First-principles data

[r2SCAN+rVV10] orthorhombic Ti2HfN2 (Immm): atomic volume = 12.2 Å³ per atom
[r2SCAN] Ca3SiO (Imma), Ca and Si on each other's sites, charge: 0: formation energy of a close antisite pair = 7.49 eV
[r2SCAN+rVV10 with HSE06 band edges] hafnium oxide (011) (Pbca) with a face-centered cubic aluminum (111) overlayer (remark: this method failed a lab check: a barrier's change between two metals on one substrate): electron barrier height = 1.65 eV, hole barrier height = 4.35 eV; vs observed: Al on HfO2: Schottky barrier for electrons 2.3 eV (film, Al/HfO2/SiO2/Si stack, internal photoemission)
[B3PW91] monoclinic Mo4Bi3LaN12 (C2): calculated bandgap energy = 2.23 eV
[MACE-MPA-0 (machine-learned potential)] 27H-silicon carbide (P3m1), +0.5% biaxial strain in the (0001) plane: energy difference ΔE with respect to the unstrained lattice = 0.940 meV per atom, direction-averaged in-plane stress σip (positive for tension) = 2.832 GPa
[r2SCAN] Pd5InP (P4/mmm), (101) surface: surface formation energy = 1.47 J m-2
[r2SCAN] orthorhombic VMgO3 (Cmcm): maximum local spin moment = 1.025 μB, median optical transition energy E_med = 7.364 eV
[r2SCAN+rVV10] C4H8F4MoN2O4Zn (P3121): calculated bandgap energy = 3.00 eV
[r2SCAN] Hf4PdCu (Cmmm): net spin moment = 0.00 μB/atom
[r2SCAN] Ru4InSb12 (Im-3): absorptive part of the interband relative permittivity at 3 eV = 34, absorptive part of the interband relative permittivity at 5 eV = 10
[r2SCAN] Hf4MoAl3 (P4/mmm): atomic volume = 18.5 Å³ per atom
[r2SCAN] tetragonal IrAg2F6 (P42/mnm): valence-band separation Ev1 − Ev2 within the VBM spin channel = 0.06 eV
[r2SCAN+rVV10] trigonal VNb2S4 (P-31m): atomic volume = 17.0 Å³ per atom
[r2SCAN] rhombohedral InPb4Sb3O13 (R3m): effective hole mass parallel to the ab plane = 7.3 m_0, m*h,∥c = 4.2 m_0
[r2SCAN] trigonal Al3In3P5Sb (P3m1): density of states within about 0.4 eV of the Fermi energy = 0.067 states/eV per atom
[r2SCAN] triclinic Hg2RbO2 (P-1): ρ = 7.58 g cm⁻³, formation energy with respect to competing phases = 43 meV per atom, cohesive energy (E_coh) = 2.17 eV/atom
[r2SCAN+rVV10] RbGaZrBr6 (P-31c): principal EFG component Vzz at the Rb site = 0.30 ×10²¹ V/m², Rb quadrupolar asymmetry parameter ηQ = 0.00, size of the Rb NMR quadrupolar coupling CQ = 0.957 MHz, highest nuclear quadrupole resonance frequency of rubidium = 0.478 MHz, principal EFG component Vzz at the Ga site = 0.70 ×10²¹ V/m², Ga quadrupolar asymmetry parameter ηQ = 0.00
[HSE06] Ge4Se3S (P-1), Ta on Ge's site, site 2i at 0.24 0.62 0.62: E(3+/2+) - E_VBM = 0.01 eV, E_CBM - E(3+/2+) = 1.46 eV, E(2+/1+) - E_VBM = 0.39 eV, E_CBM - E(2+/1+) = 1.07 eV, E(1+/0) - E_VBM = 0.75 eV, E_CBM - E(1+/0) = 0.72 eV
[r2SCAN] monoclinic Sc6GeSe3S2 (C2/m): D(EF) = 0.45 per eV per atom
[r2SCAN+rVV10] tetragonal Bi3Ba4KO (I4/mcm): size of the Ba NMR quadrupolar coupling CQ = 48.4 MHz, highest nuclear quadrupole resonance frequency of barium = 27.2 MHz, principal EFG component Vzz at the O site = -0.28 ×10²¹ V/m², O quadrupolar asymmetry parameter ηQ = 0.00, size of the O NMR quadrupolar coupling CQ = 0.174 MHz, highest nuclear quadrupole resonance frequency of oxygen = 0.052 MHz
[PET-OMat-S+D3(BJ) (machine-learned potential)] tetragonal HfCs2Br5I (I4mm): E_form = -1.91 eV/atom
[r2SCAN] YMgNi (C2/m): D(EF) = 0.67 per eV per atom
[r2SCAN+rVV10] tetragonal Ga2SbTe4 (P4/nnc): bulk elastic modulus = 22 GPa
[r2SCAN+rVV10] tetragonal VFeSe2 (P-4m2): occupation n_3d per Fe atom = 6.6, occupied Fe 3d band center relative to the Fermi level = -2.95 eV, occupation n_3d per V atom = 3.9, occupied V 3d band center relative to the Fermi level = -2.29 eV, occupation n_4p per Se atom = 4.5, occupied Se 4p band center relative to the Fermi level = -3.81 eV
[r2SCAN] La2CuZn4Ge3 (P-4m2): principal EFG component Vzz at the La site = -6.36 ×10²¹ V/m², La quadrupolar asymmetry parameter ηQ = 0.67, size of the La NMR quadrupolar coupling CQ = 31.7 MHz, highest nuclear quadrupole resonance frequency of lanthanum = 6.47 MHz, principal EFG component Vzz at the Cu site = -4.32 ×10²¹ V/m², Cu quadrupolar asymmetry parameter ηQ = 0.00
[r2SCAN] monoclinic SmKP2S7 (P21/c): shear modulus G = 12.0 GPa, elastic modulus = 30.7 GPa, Poisson's ratio σ = 0.28, ρ = 2.89 g cm⁻³, B = 22.3 GPa, universal anisotropic index = 0.99
[r2SCAN] Pd8ZnP2 (C2/m): average Bader volume of Pd = 15.8 Å³, average Bader volume of Zn = 12.1 Å³, average Bader volume of P = 11.8 Å³
[r2SCAN] cubic CuNiMn2Sb2 (F-43m): site magnetic moment (max.) = 4.17 μB, μ0M = 0.98 T, magnitude of the spin polarization at the Fermi level = 99 %, energy advantage of parallel spin alignment over the best alternative arrangement = 20 meV per magnetic atom
[r2SCANh] tetragonal BeAg2SiS4 (I-4): E_form = -0.69 eV/atom
[r2SCAN] rhombohedral V2Ta2RaO11 (R-3m): E_above_hull = 0.0 meV per atom, cohesive energy (E_coh) = 6.60 eV/atom, ρ = 5.57 g cm⁻³, formation energy with SOC = -2.976 eV/atom
[HISS] monoclinic TcSrO3 (C2/m): calculated smallest direct gap = 2.189 eV
[MS-B86bl] orthorhombic Ga2In2Mg4SrBa (Amm2): density of states within about 0.2 eV of the Fermi energy = 0.513 states/eV per atom